Simulation summary

Formula	Symmetry	Theory	Remark	Result
inverse Heusler Mn2NiSn	-	r2SCAN	not the ground state	conventional cell volume (16 atoms) 243.8 Å³; volume per atom 15.23 Å³
CaW2O7	Cmc2_1	r2SCAN	-	conventional cell volume 528.4 Å³; number of formula units Z 4
SrAu2Sn2	P2_1/m	r2SCAN	-	conventional cell volume (Z = 2) 251.9 Å³
Sr16Ge3As2Te7	P1	r²SCAN+rVV10	-	conventional cell volume 932.4 Å³; number of formula units Z 1
Fe2Pd5Pt	I4/mmm	SevenNet-l3i5 (machine-learned potential)	-	conventional cell volume (Z = 2) 237.1 Å³
CaNi4Ge6	I-42m	r2SCAN	-	conventional cell volume 344.2 Å³; number of atoms in the cell 22
Ti2W2CoPt3Si8	C2/m	PBEsol	-	conventional cell volume (32 atoms) 451.9 Å³; volume per atom 14.12 Å³
CdPbN2	I-42d	WC	-	conventional cell volume 275.7 Å³; number of atoms in the cell 16
Li2LaGaO4	I-42m	r²SCAN+D3(BJ)-ATM	-	conventional cell volume (Z = 2) 183.2 Å³
UMoO6	P21/m	r²SCAN+rVV10	-	conventional cell volume (16 atoms) 204.3 Å³
W2IrRhNi8	P-4m2	PBEsol	-	conventional cell volume 138.2 Å³; number of formula units Z 1; volume per atom 11.52 Å³
AgGaSe2O8	C2/m	PBEsol	-	conventional cell volume 323.7 Å³; number of atoms in the cell 24
manganic sulfate	P2_1/c	r²SCAN+U	-	conventional cell volume 822.1 Å³; number of atoms in the cell 68; volume per atom 12.09 Å³
ScB3N4	P-43m	r2SCAN	-	conventional cell volume 62.26 Å³; number of formula units Z 1; volume per atom 7.782 Å³
Ta2MoO7	P2_1/c	r²SCAN+U+rVV10	-	conventional cell volume (Z = 4) 468.8 Å³; volume per atom 11.72 Å³
Mo3ReS8	Cm	PBE+D3(BJ)	-	conventional cell volume (24 atoms) 406.6 Å³